Computed values

Sc3Ru3BP2 [P-62m, No. 189] by r2SCAN meta-GGA → plasma frequency 2.65 eV, rms Fermi velocity 4.56 ×10⁵ m/s, resistivity times mean free path 33.7 ×10⁻¹⁶ Ω m², lowest plasma frequency 1.01 eV, highest plasma frequency 4.36 eV, resistivity times mean free path along best axis 12.7 ×10⁻¹⁶ Ω m²
ordered Li2PtCd0.5Zn0.5 [P-4m2, No. 115] by r2SCAN meta-GGA → plasma frequency 5.84 eV, rms Fermi velocity 8.35 ×10⁵ m/s, resistivity times mean free path 12.9 ×10⁻¹⁶ Ω m², lowest plasma frequency 5.74 eV, highest plasma frequency 6.05 eV, resistivity times mean free path along best axis 12.3 ×10⁻¹⁶ Ω m²
BaPd3Sn2 [P6/mmm, No. 191] by r2SCAN meta-GGA → plasma frequency 4.50 eV, rms Fermi velocity 5.18 ×10⁵ m/s, resistivity times mean free path 15.8 ×10⁻¹⁶ Ω m², lowest plasma frequency 3.41 eV, highest plasma frequency 6.13 eV, resistivity times mean free path along best axis 11.1 ×10⁻¹⁶ Ω m²
Mn3Rh4Sb [I4/mmm, No. 139] by r2SCAN meta-GGA → plasma frequency 3.46 eV, rms Fermi velocity 5.71 ×10⁵ m/s, resistivity times mean free path 26.2 ×10⁻¹⁶ Ω m², lowest plasma frequency 3.30 eV, highest plasma frequency 3.53 eV, resistivity times mean free path along best axis 23.8 ×10⁻¹⁶ Ω m²
La5In2Si [Pbam, No. 55] by r2SCAN meta-GGA → plasma frequency 1.93 eV, rms Fermi velocity 2.35 ×10⁵ m/s, resistivity times mean free path 33.5 ×10⁻¹⁶ Ω m², lowest plasma frequency 1.49 eV, highest plasma frequency 2.54 eV, resistivity times mean free path along best axis 19.3 ×10⁻¹⁶ Ω m²
NbMo3Fe8 [P3m1, No. 156] by r2SCAN meta-GGA → plasma frequency 2.69 eV, rms Fermi velocity 2.49 ×10⁵ m/s, resistivity times mean free path 17.9 ×10⁻¹⁶ Ω m², lowest plasma frequency 2.65 eV, highest plasma frequency 2.70 eV, resistivity times mean free path along best axis 17.0 ×10⁻¹⁶ Ω m²
YRhCu [Cmcm] by r2SCAN meta-GGA → plasma frequency 4.52 eV, rms Fermi velocity 5.66 ×10⁵ m/s, resistivity times mean free path 14.7 ×10⁻¹⁶ Ω m², lowest plasma frequency 4.03 eV, highest plasma frequency 4.89 eV, resistivity times mean free path along best axis 12.6 ×10⁻¹⁶ Ω m²
Y3InC3 [Pmma, No. 51] by r2SCAN meta-GGA → plasma frequency 3.47 eV, rms Fermi velocity 5.63 ×10⁵ m/s, resistivity times mean free path 24.2 ×10⁻¹⁶ Ω m², lowest plasma frequency 2.26 eV, highest plasma frequency 4.02 eV, resistivity times mean free path along best axis 19.6 ×10⁻¹⁶ Ω m²
In12Ga6Ge [R-3, No. 148] by r2SCAN meta-GGA → plasma frequency 5.06 eV, rms Fermi velocity 7.81 ×10⁵ m/s, resistivity times mean free path 16.0 ×10⁻¹⁶ Ω m², lowest plasma frequency 4.86 eV, highest plasma frequency 5.45 eV, resistivity times mean free path along best axis 14.4 ×10⁻¹⁶ Ω m²
Zr2Pt4Zn3 [C2/m] by r2SCAN meta-GGA → plasma frequency 3.74 eV, rms Fermi velocity 5.43 ×10⁵ m/s, resistivity times mean free path 20.1 ×10⁻¹⁶ Ω m², lowest plasma frequency 2.60 eV, highest plasma frequency 4.48 eV, resistivity times mean free path along best axis 14.7 ×10⁻¹⁶ Ω m²
Sc2MgSn3 [C2/c, No. 15] by r2SCAN meta-GGA → plasma frequency 2.88 eV, rms Fermi velocity 4.08 ×10⁵ m/s, resistivity times mean free path 25.8 ×10⁻¹⁶ Ω m², lowest plasma frequency 2.53 eV, highest plasma frequency 3.34 eV, resistivity times mean free path along best axis 19.7 ×10⁻¹⁶ Ω m²
Y2AuZn5 [Cmcm, No. 63] by r2SCAN meta-GGA → plasma frequency 3.76 eV, rms Fermi velocity 4.57 ×10⁵ m/s, resistivity times mean free path 17.5 ×10⁻¹⁶ Ω m², lowest plasma frequency 2.53 eV, highest plasma frequency 4.82 eV, resistivity times mean free path along best axis 11.2 ×10⁻¹⁶ Ω m²
V2IrC [R3m, No. 160] by r2SCAN meta-GGA → plasma frequency 4.03 eV, rms Fermi velocity 4.20 ×10⁵ m/s, resistivity times mean free path 15.1 ×10⁻¹⁶ Ω m², lowest plasma frequency 2.67 eV, highest plasma frequency 4.56 eV, resistivity times mean free path along best axis 12.9 ×10⁻¹⁶ Ω m²
L21 Fe2VSi by r2SCAN meta-GGA → plasma frequency 3.80 eV, rms Fermi velocity 4.13 ×10⁵ m/s, resistivity times mean free path 14.6 ×10⁻¹⁶ Ω m²
Pd5CuBi2 [Pmma] by r2SCAN meta-GGA → plasma frequency 3.69 eV, rms Fermi velocity 4.15 ×10⁵ m/s, resistivity times mean free path 17.7 ×10⁻¹⁶ Ω m², lowest plasma frequency 3.14 eV, highest plasma frequency 4.19 eV, resistivity times mean free path along best axis 15.8 ×10⁻¹⁶ Ω m²
Rh3Pd2B2 [C2/m, No. 12] by r2SCAN meta-GGA → plasma frequency 3.86 eV, rms Fermi velocity 2.99 ×10⁵ m/s, resistivity times mean free path 11.5 ×10⁻¹⁶ Ω m², lowest plasma frequency 3.10 eV, highest plasma frequency 4.66 eV, resistivity times mean free path along best axis 8.28 ×10⁻¹⁶ Ω m²
Sc3AlN [Pm-3m, No. 221] by r2SCAN meta-GGA → plasma frequency 3.08 eV, rms Fermi velocity 3.56 ×10⁵ m/s, resistivity times mean free path 18.9 ×10⁻¹⁶ Ω m²
Cr3Rh4Ga [I4/mmm, No. 139] by r2SCAN meta-GGA → plasma frequency 3.51 eV, rms Fermi velocity 2.48 ×10⁵ m/s, resistivity times mean free path 12.5 ×10⁻¹⁶ Ω m², lowest plasma frequency 2.70 eV, highest plasma frequency 3.85 eV, resistivity times mean free path along best axis 10.5 ×10⁻¹⁶ Ω m²
Ba4AuSe3 [Pmmm, No. 47] by r2SCAN+rVV10 → plasma frequency 1.98 eV, rms Fermi velocity 3.26 ×10⁵ m/s, resistivity times mean free path 43.9 ×10⁻¹⁶ Ω m², lowest plasma frequency 1.72 eV, highest plasma frequency 2.13 eV, resistivity times mean free path along best axis 36.7 ×10⁻¹⁶ Ω m²
Pt5InBi [P4/mmm, No. 123] by r2SCAN meta-GGA → plasma frequency 3.20 eV, rms Fermi velocity 4.81 ×10⁵ m/s, resistivity times mean free path 26.3 ×10⁻¹⁶ Ω m², lowest plasma frequency 3.08 eV, highest plasma frequency 3.43 eV, resistivity times mean free path along best axis 25.1 ×10⁻¹⁶ Ω m²
AuSn5Te4 [I4/mmm] by r2SCAN+rVV10 → plasma frequency 4.08 eV, rms Fermi velocity 8.00 ×10⁵ m/s, resistivity times mean free path 25.7 ×10⁻¹⁶ Ω m², lowest plasma frequency 3.99 eV, highest plasma frequency 4.25 eV, resistivity times mean free path along best axis 22.1 ×10⁻¹⁶ Ω m²
Nb2AuC [R3m, No. 160] by r2SCAN meta-GGA → plasma frequency 4.86 eV, rms Fermi velocity 4.42 ×10⁵ m/s, resistivity times mean free path 9.79 ×10⁻¹⁶ Ω m², lowest plasma frequency 4.47 eV, highest plasma frequency 5.04 eV, resistivity times mean free path along best axis 9.00 ×10⁻¹⁶ Ω m²
Rh2TiGa [I4/mmm, No. 139] by r2SCAN meta-GGA → plasma frequency 4.50 eV, rms Fermi velocity 6.30 ×10⁵ m/s, resistivity times mean free path 15.4 ×10⁻¹⁶ Ω m², lowest plasma frequency 1.42 eV, highest plasma frequency 7.53 eV, resistivity times mean free path along best axis 5.56 ×10⁻¹⁶ Ω m²
Y5Ir19Si12 [P-62m] by r2SCAN meta-GGA → plasma frequency 2.03 eV, rms Fermi velocity 3.12 ×10⁵ m/s, resistivity times mean free path 38.8 ×10⁻¹⁶ Ω m², lowest plasma frequency 1.39 eV, highest plasma frequency 2.92 eV, resistivity times mean free path along best axis 18.6 ×10⁻¹⁶ Ω m²